compound & space group & functional & result \\
\hline
rhombohedral Ga2BiAs & R3m & PBEsol & lowest optical phonon at the zone centre (negative if imaginary) 39.05 cm⁻¹; mean linear thermal expansion coefficient at 300 K 7.376 10⁻⁶/K; thermal expansion coefficient across the c axis at 300 K 6.332 10⁻⁶/K; thermal expansion coefficient along the c axis at 300 K 9.464 10⁻⁶/K; mean Grüneisen parameter at 300 K 0.776; heat capacity at constant pressure at 300 K 96.16 J/(mol K) \\
rhombohedral GaAl5N5P & R3 & r2SCAN & lowest optical phonon at the zone centre (negative if imaginary) 178.7 cm⁻¹; mean linear thermal expansion coefficient at 300 K 3.486 10⁻⁶/K; mean Grüneisen parameter at 300 K 0.781; heat capacity at constant pressure at 300 K 201.2 J/(mol K); entropy at 298.15 K 154.2 J/(mol K) \\